## SnCuO2 (P4mm)
PBE+D3(BJ) results
E_f: -0.82 eV/atom

## NiPdSeTe (P3m1)
rSCAN results
remark: doubtful: it includes the strain energy of another functional's geometry
E_f: -0.24 eV/atom